Calculated properties

Compound, Space group, System, Method, Result
3C-SiC, -, hydrogen-vacancy pair (H_i–Vac_C), r2SCAN, metastable (+1/+2) defect level above the top of the valence band 0.48 eV
V3OF11, P1, -, r2SCAN+U+rVV10, opposite-spin valence band edge below the VBM 0.23 eV; opposite-spin conduction band edge above the CBM 0.09 eV